PdSiS in #29 was studied in DFT-r2SCAN, where its electronic permittivity equals 17.42, its lowest optical vibration at Γ equals 131 cm⁻¹ and its highest vibration at Γ, with the longitudinal shift equals 476 cm⁻¹.
elpasolite Cs2NaScF6 in Fm-3m was studied in DFT-r2SCAN, where its electronic permittivity equals 2.29, its lowest optical vibration equals 79 cm⁻¹ and its top vibration frequency equals 514 cm⁻¹.
Within DFT-r2SCAN, Cs2BiReO6 in #225 is found to have an electronic permittivity of 5.99, a lowest optical vibration at Γ of -128 cm⁻¹ and a highest vibration at Γ, with the longitudinal shift of 810 cm⁻¹.
K2CdI2F2 in #139 was studied in DFT-r2SCAN, where its electronic permittivity equals 3.17.
ErVO4 in #88 was studied in DFT-r2SCAN, where its electronic permittivity equals 4.67, its lowest optical vibration at Γ equals 117 cm⁻¹, its highest vibration at Γ, with the longitudinal shift equals 919 cm⁻¹ and its mean frequency of the polar vibrations equals 202 cm⁻¹.
FrMgF3 in #221 was studied in DFT-r2SCAN, where its electronic permittivity equals 2.51, its lowest optical vibration at Γ equals 146 cm⁻¹ and its highest vibration at Γ, with the longitudinal shift equals 414 cm⁻¹.
Within DFT-r2SCAN, Na3NbO4 in #12 is found to have an electronic permittivity of 3.51, a lowest optical vibration of -129 cm⁻¹ and a highest vibration at Γ, with the longitudinal shift of 759 cm⁻¹.
Na3PO4 in Pnma was studied in DFT-r2SCAN, where its electronic permittivity equals 2.24, its lowest optical vibration equals 57 cm⁻¹, its highest vibration at Γ, with the longitudinal shift equals 1132 cm⁻¹ and its polar coupling factor 1/ε∞ − 1/ε0 equals 0.303.